Computed values

| Formula | Space group | Case | Functional | Result |
|---|---|---|---|---|
| Cr1 Ni3 P4 | Pm | - | r²SCAN | orbital-resolved DOS at EF for Cr 3d (eV⁻¹ per Cr atom) 0.66; orbital-resolved DOS at EF for Ni 3d (eV⁻¹ per Ni atom) 0.34; orbital-resolved DOS at EF for P 3p (eV⁻¹ per P atom) 0.20 |
| alpha-AgGaO2 | R-3m | neutral O vacancy | HSE | vacancy-induced Δμ_tot 0.00 Bohr magnetons |
| CoNi5 | P4/mmm | - | r2SCAN with spin–orbit coupling | spin part of the magnetisation 1.05 T |
| As4 Mg1 Sn2 Zn1 | I-4 | As vacancy (V_As) | r2SCAN+rVV10 with HSE06 band edges | number of unpaired electrons in the +1 charge state 0.00; number of unpaired electrons in the 0 charge state 1; number of unpaired electrons in the -1 charge state 0.00 |